Simulation summary

r2SCAN+U run on ZrV₆O₈ [I4̄2m, tetragonal] finished: magnetic moment = 0.00 μB per formula unit
r²SCAN run on Li₂Co₂(PO₄)(P₂O₇) [P1, triclinic] finished: magnetic moment = 0.00 μB per formula unit
GGA-PBE run on LiBe₂BO₄ [Pc, monoclinic] finished: magnetic moment = 0.00 μB per formula unit
r²SCAN run on Mn₂Al₂Sb [C2/m, monoclinic] finished: magnetic moment = 0.00 μB per formula unit
r²SCAN run on Sc₃Mg₂Cu₂ [Cmmm, orthorhombic] finished: magnetic moment = 0.50 μB per formula unit
r²SCAN run on V₃CrIr₄ [Cmmm, orthorhombic] finished: magnetic moment = 0.22 μB per formula unit
GGA-PBEsol run on Mn₄Ga₄Al₃In [Imm2, orthorhombic] (remark: another spin order may be lower) finished: magnetic moment = 5.23 μB per formula unit
vdW-DF-C09 run on Cs₃FeSe₄ [I4/mmm, tetragonal] (remark: not the ground state) finished: magnetic moment = 3.78 μB per formula unit
r²SCAN run on Mo₂NiPt₈ [C2/m, monoclinic] finished: magnetic moment = 1.05 μB per formula unit
r²SCAN run on Ir₂InB [P6̄2m, hexagonal] finished: magnetic moment = 0.00 μB per formula unit
TASK run on BaNiZnBr6 [P312] (remark: another spin order may be lower) finished: magnetic moment = 2.00 μB per formula unit
r²SCAN run on Ti₂Be₂Al [Cmmm, orthorhombic] finished: magnetic moment = 0.00 μB per formula unit
r2SCAN+rVV10 run on Bi₁₂SbO₂₀ [I23, cubic] (remark: the magnetic order is undecided) finished: magnetic moment = 1.00 μB per formula unit
r2SCANh run on MgAu2Cl4 [P2/m] finished: magnetic moment = 0.00 μB per formula unit
GGA-PBE run on 1T-CrTe₂ finished: magnetic moment = 2.45 μB per formula unit
r²SCAN run on SrMgMn₃Te₅ [C222₁, orthorhombic] finished: magnetic moment = 0.00 μB per formula unit